{"formula": "Hf3SrN4", "sg": "P63/mmc, hexagonal", "xc": "DFT-PBEsol", "magnetic moment [μB per formula unit]": 0.00}
{"formula": "Ga2Cu8ScGd", "sg": "P-4m2, tetragonal", "xc": "DFT-HSE06", "remark": "another spin order may be lower", "net magnetic moment [μB per formula unit]": 7.02}
{"formula": "CsCoCl4", "sg": "C2/c", "xc": "r2SCAN+rVV10", "total magnetic moment per formula unit [μB]": 0.00}
{"formula": "PbTi2O5", "sg": "Pmmn", "xc": "DFT-r2SCAN", "net magnetisation per formula unit [Bohr magnetons]": 0.00}
{"formula": "Co3Pd2Ni3", "sg": "R3m", "xc": "N12", "remark": "another spin order may be lower", "total spin moment [μB per formula unit]": 7.18}
{"formula": "RhCo4H", "sg": "I4/m, tetragonal", "xc": "DFT-r2SCAN", "net magnetic moment [μB per formula unit]": 8.24}
{"formula": "Ni3Rh", "sg": "Pmmn, orthorhombic", "xc": "r2SCAN+rVV10", "remark": "another spin order may be lower", "magnetic moment per formula unit [μB]": 3.49}
{"formula": "PtPdCo", "sg": "R-3m, rhombohedral", "xc": "DFT-r2SCAN", "magnetic moment [μB per formula unit]": 2.60}
{"formula": "MnMgTlTe3", "sg": "P21/m, monoclinic", "xc": "r2SCAN+rVV10", "net magnetic moment [μB/formula unit]": 0.00}
{"formula": "In32Sc15BiO72", "sg": "P3, trigonal", "xc": "DFT-r2SCAN", "total magnetic moment [μB/formula unit]": 0.00}
{"formula": "Cu3BaO4", "sg": "Cmmm, orthorhombic", "xc": "DFT-r2SCAN", "net magnetisation per formula unit [Bohr magnetons]": 0.00}
{"formula": "KSbTe2", "sg": "R-3m, rhombohedral", "xc": "DFT-r2SCAN", "net magnetic moment [μB per formula unit]": 0.00}
{"formula": "KTi(SO4)2·H2O", "sg": "P21/m, monoclinic", "xc": "r2SCAN+U", "net moment per formula unit [μB]": 1.00}
{"formula": "ScHf3N4", "sg": "R-3m", "xc": "DFT-r2SCAN", "total spin moment [μB per formula unit]": 0.00}
{"formula": "zirconium triselenide", "sg": "P21/m, monoclinic", "xc": "DFT-PBE", "total magnetic moment [μB/formula unit]": 0.00}
{"formula": "CoRh7", "sg": "Fm-3m, cubic", "xc": "HISS", "remark": "not the ground state", "total magnetic moment [μB/formula unit]": 3.45}